Calculated properties

At the r2SCAN+rVV10 level, Br2 Ca1 O2 Pb2 [C2/m] shows a density of states effective mass of holes of 4.0 m_e, an effective DOS Nv (T = 300 K) of 2e+20 cm^-3 and a splitting of the top two valence bands of 0.30 eV.
According to r2SCAN+rVV10, BaSr2I6 [C2/m] has a density of states effective mass of holes of 1.0 m_e, an effective DOS Nv (T = 300 K) of 2.7e+19 cm^-3 and a splitting of the top two valence bands of 0.27 eV.
According to r2SCAN+rVV10, Cu1 Ge1 Li1 S3 [P21/m] has a density of states effective mass of holes of 3.7 m_e, an effective DOS Nv (T = 300 K) of 1.8e+20 cm^-3 and a splitting of the top two valence bands of 0.13 eV.
According to r2SCAN+rVV10, Cl1 Te1 Y1 [Pmmn] has a density of states effective mass of holes of 0.97 m_e, an effective DOS Nv (T = 300 K) of 2.4e+19 cm^-3 and a splitting of the top two valence bands of 0.66 eV.